Compound  Symmetry  Case  Theory  Result
MgCuSn3P5  C2  -  DFT-HSE06  calculated Eg^dir 1.04 eV; calculated band gap with SOC 1.04 eV
brucite-type H2CoO2  -  -0.8% biaxial strain in the (0001) plane  r2SCAN+rVV10  net magnetic moment μ 0.60 μ_B/atom